Computed values

Ta (elemental tantalum) [Im-3m, cubic] | GGA-PBEsol | unit cell volume (2 atoms): 35.45 Å³ | volume per atom: 17.73 Å³
wurtzite InAs [P63mc] | PBEsol+D3(BJ) | volume of the conventional unit cell (4 atoms): 110.8 Å³
MnFe3 [P63/mmc, hexagonal] | SevenNet-0 (machine-learned potential) | volume of the unit cell (Z = 2): 85.97 Å³
La2Ir2Ga3 [C2/m, monoclinic] | optB88-vdW | cell volume V (Z = 2): 296.8 Å³
LiCuAl2Te4 [I-4, tetragonal] | GGA-PBEsol | conventional cell volume: 447.9 Å³ | number of atoms in the cell: 16
Cs3K2AgSb2 [R-3m] | r2SCAN+rVV10 | unit cell volume (hexagonal axes, Z = 3): 970.8 Å³
Sn2PO4Cl [Ama2, orthorhombic] | PET-OMAD-S (machine-learned potential) | unit cell volume (32 atoms): 553.0 Å³ | volume per atom: 17.28 Å³
Sc2GaN3 [Immm, orthorhombic] | r2SCAN+D3(BJ) | volume of the conventional unit cell: 127.9 Å³ | number of atoms in the cell: 12
Zn3Hg5Se4Te4 [Cm, monoclinic] | AM05 | unit-cell volume: 959.6 Å³ | number of formula units Z: 2 | volume per atom: 29.99 Å³
In2(CN2)3 [R-3c, rhombohedral] | r2SCAN+rVV10 | volume of the unit cell (hexagonal axes): 916.7 Å³ | number of atoms in the cell: 66
La2Pd3GaAl4 [P-4m2, tetragonal] | r²SCAN | unit-cell volume (10 atoms): 199.1 Å³ | volume per atom: 19.91 Å³
BaSr6Ca2 [C2/m, monoclinic] | r²SCAN | cell volume (18 atoms): 983.3 Å³
Bi2Sb4Se3Te6 [Cm, monoclinic] | rVV10 | volume of the conventional unit cell (Z = 2): 984.5 Å³
TiCoGe [P-62m] | MACE-MPA-0 (machine-learned potential) | volume of the conventional unit cell (Z = 3): 123.9 Å³ | volume per atom: 13.77 Å³
SnGe7Si4 [Cm, monoclinic] | PET-MAD-S 1.6 (machine-learned potential) | unit-cell volume: 548.2 Å³ | number of formula units Z: 2
Pd3S4 [R-3m, rhombohedral] | optB86b-vdW | conventional cell volume (hexagonal axes): 363.1 Å³ | number of atoms in the cell: 21 | volume per atom: 17.29 Å³
CaZn2As2 [P-3m1, trigonal] | HSEsol | unit cell volume (5 atoms): 102.2 Å³
L21 ScCu2Ga | r²SCAN | unit cell volume: 230.4 Å³ | number of formula units Z: 4
Ca3Y2LuRh6 [Cmmm, orthorhombic] | BEEF-vdW | volume of the conventional unit cell (Z = 2): 488.7 Å³
C40 TaSi2 [P6222] | SevenNet-l3i5 (machine-learned potential) | unit-cell volume: 132.1 Å³ | number of formula units Z: 3
RuNiAl2 [P4/mmm] | GGA-PBEsol | unit-cell volume: 50.09 Å³ | number of formula units Z: 1 | volume per atom: 12.52 Å³
D022 niobium trialuminide [I4/mmm, tetragonal] | HISS | conventional cell volume (Z = 2): 124.8 Å³
Cu2HgSnTe4 [C2, monoclinic] | HSE | unit-cell volume (16 atoms): 485.7 Å³
Nb2CuSi2 [Immm, orthorhombic] | r²SCAN | cell volume V (10 atoms): 145.0 Å³ | volume per atom: 14.50 Å³